First-principles data

PET-OMAD-S (machine-learned potential) run on zinc-blende GaN finished: cell volume = 91.07 Å³, number of atoms in the cell = 8, volume per atom = 11.38 Å³
MACE-MPA-0 (machine-learned potential) run on Cr1 Fe1 Pt6 in P4/mmm finished: cell volume = 120.2 Å³, number of atoms in the cell = 8